Simulation summary

compound & symmetry & case & functional & vacuum work function [eV] \\
\hline
Hf5MnSb3 & P63/mcm & (0001) surface & DFT (r2SCAN) & 3.4 \\
ZnCoMg & Imma, no. 74 & (011)-oriented surface & DFT (r2SCAN) & 3.5 \\
AlPd$_{5}$Si & P4/mmm, no. 123 & (001)-oriented surface, terminated by 2 Pd over Si & DFT (r2SCAN) & 4.8 \\
SnIrZr & P$\bar{6}$2m, no. 189 & (11$\bar{2}$1)-oriented surface, terminated by Ir over Sn & DFT (r2SCAN) & 4.5 \\